DFT results

1. Au2Pd2Zn3 in C2/m: r²SCAN shear modulus 38.6 GPa, Young's modulus 106 GPa, Poisson ratio 0.37, density 12 g/cm³, hydrostatic bulk modulus 130 GPa, universal anisotropy index 2.0
2. alpha-B3GdO6: r²SCAN shear modulus 45 GPa, Young's modulus 122 GPa
3. BCuInRh2 in P4/mmm: r²SCAN shear modulus 69.1 GPa, Young's modulus 185 GPa, Poisson ratio 0.34, density 9.72 g/cm³, hydrostatic bulk modulus 188 GPa, universal anisotropy index 2.4
4. ordered TiIn0.5Ga0.5 in P4/mmm: r²SCAN shear modulus 68.4 GPa, Young's modulus 171 GPa, Poisson ratio 0.25, density 6.77 g/cm³, hydrostatic bulk modulus 116 GPa, universal anisotropy index 0.47
5. C10H12S4 in P-1: r²SCAN+rVV10 shear modulus 6.6 GPa, Young's modulus 17.0 GPa, Poisson ratio 0.28, density 1.58 g/cm³, hydrostatic bulk modulus 11.6 GPa, universal anisotropy index 11
6. Sc3CrB7 in Cmcm: r²SCAN shear modulus 192 GPa, Young's modulus 432 GPa, Poisson ratio 0.13, density 3.97 g/cm³, hydrostatic bulk modulus 192 GPa, universal anisotropy index 0.08
7. MgIrF6 in R-3: r²SCAN shear modulus 28.7 GPa, Young's modulus 66.4 GPa, Poisson ratio 0.16, density 5.51 g/cm³, hydrostatic bulk modulus 28.4 GPa, universal anisotropy index 3.4
8. KEuPSe4 in P21/m: r²SCAN+rVV10 shear modulus 9.3 GPa, Young's modulus 24.3 GPa, Poisson ratio 0.31, density 4.49 g/cm³, hydrostatic bulk modulus 20.8 GPa, universal anisotropy index 3.6
9. CoLi3NaO6Te in C2: r²SCAN+U shear modulus 57.3 GPa, Young's modulus 143 GPa, Poisson ratio 0.25, density 4.55 g/cm³, hydrostatic bulk modulus 93.4 GPa, universal anisotropy index 0.70
10. CoRh3Sc4 in P4/mmm: r²SCAN shear modulus 62.9 GPa, Young's modulus 163 GPa, Poisson ratio 0.30, density 6.97 g/cm³, hydrostatic bulk modulus 135 GPa, universal anisotropy index 0.05
11. zinc-blende AlP: r²SCAN shear modulus 52 GPa, Young's modulus 130 GPa
12. HgBiAs in P3m1: r²SCAN+rVV10 shear modulus 14 GPa, Young's modulus 36 GPa
13. PdPt4Au in P4/mmm: r²SCAN shear modulus 49.5 GPa, Young's modulus 139 GPa, Poisson ratio 0.40, density 19.3 g/cm³, hydrostatic bulk modulus 230 GPa
14. Ni3Au2Sn2 in R-3m: r²SCAN shear modulus 36.3 GPa, Young's modulus 100 GPa, Poisson ratio 0.38, density 12.2 g/cm³, hydrostatic bulk modulus 142 GPa, universal anisotropy index 0.55
15. ordered Mg0.5Cd0.5Te0.5Se0.5 in R3m: r²SCAN+rVV10 shear modulus 14.7 GPa, Young's modulus 39.8 GPa, Poisson ratio 0.35, density 4.69 g/cm³, hydrostatic bulk modulus 44.6 GPa, universal anisotropy index 1.1
16. C8Ca5Fe2O24 in P1: r²SCAN shear modulus 29 GPa, Young's modulus 75 GPa
17. CrGa3Ru4 in I4/mmm: PBEsol shear modulus 96 GPa, Young's modulus 255 GPa
18. C17H17NO4Zn in C2: r²SCAN+rVV10 shear modulus 4.9 GPa, Young's modulus 13.0 GPa, Poisson ratio 0.32, density 1.58 g/cm³, hydrostatic bulk modulus 11.6 GPa, universal anisotropy index 1.9
19. CaO24Y15 in C2: r²SCAN shear modulus 57.6 GPa, Young's modulus 152 GPa, Poisson ratio 0.32, density 4.87 g/cm³, hydrostatic bulk modulus 143 GPa, universal anisotropy index 0.20
20. CuP2S6 in C2/c: r²SCAN shear modulus 13.9 GPa, Young's modulus 36.0 GPa, Poisson ratio 0.30, density 2.75 g/cm³, hydrostatic bulk modulus 29.9 GPa
21. Ba2CuSn2Zn in P-6m2: r²SCAN shear modulus 24.3 GPa, Young's modulus 60.9 GPa, Poisson ratio 0.25, density 5.71 g/cm³, hydrostatic bulk modulus 40.7 GPa, universal anisotropy index 0.10
22. Ca2Cu2Ge2La in R-3m: r²SCAN+rVV10 shear modulus 22.0 GPa, Young's modulus 55.6 GPa, Poisson ratio 0.26, density 4.62 g/cm³, hydrostatic bulk modulus 35.6 GPa, universal anisotropy index 1.8
23. AgAl3As2Se2 in P-4m2: r²SCAN shear modulus 27.2 GPa, Young's modulus 71.8 GPa, Poisson ratio 0.32, density 4.33 g/cm³, hydrostatic bulk modulus 66.2 GPa, universal anisotropy index 0.45
24. BBaC2La2O in Cmcm: r²SCAN shear modulus 36 GPa, Young's modulus 95 GPa